{"formula": "CoSb2O3Br2", "sg": "P-1", "xc": "r2SCAN+rVV10", "unit cell volume [Å³]": 322.7, "number of formula units Z": 2}
{"formula": "NaInSb3As", "sg": "Pnma, orthorhombic", "xc": "r²SCAN", "unit cell volume [Å³]": 742.3, "number of atoms in the cell": 24}